Simulation summary

| formula | symmetry | method | result |
|---|---|---|---|
| La2TiPt4Si3 | P-4m2 | DFT (r2SCAN) | resistivity times mean free path along worst axis 43.5 ×10⁻¹⁶ Ω m² |
| Y2PtGa3 | Fmmm | DFT (r2SCAN) | resistivity times mean free path along worst axis 33.4 ×10⁻¹⁶ Ω m² |
| tetragonal FeRh3Pt12 | P4/mmm, tetragonal | DFT (r2SCAN) | resistivity times mean free path along worst axis 10.2 ×10⁻¹⁶ Ω m²; spin polarisation of current 12 % |
| orthorhombic Ti6MnIr5 | Cmmm, orthorhombic | DFT (r2SCAN) | resistivity times mean free path along worst axis 17.3 ×10⁻¹⁶ Ω m² |